Calculated properties

When K$_{2}$NiH$_{4}$ (space group I4/mmm) is calculated with PBEsol, the cell volume V is 175.5 Å³ and the number of formula units Z is 2.
When TiWZn$_{4}$ (space group P4/mmm) is calculated with MACE-MPA-0 (machine-learned potential) (remark: doubtful: it relaxed to a cell whose proportions differ from the given one's by over 8%), the conventional cell volume (6 atoms) is 87.29 Å³ and the volume per atom is 14.55 Å³.